Crystal	Space group	System	Functional	Result
Janus SSeSn	-	isolated sheet, 1-layer slab	PBE+D3(BJ)	cleavage energy 0.34 J/m²
Hf4Ti4Si5	Cmmm	-	DFT-PBE	formation energy -0.29 eV per atom
tetragonal Ga3P4Sc	I-42m, #121	-	r2SCAN+rVV10	density 3.63 g/cm³; energy above competing phases 221 meV/atom; cohesive energy 4.03 eV/atom
hexagonal BaPd2	P63/mmc, #194	-	DFT-r2SCAN	magnetic moment 0.00 μB per atom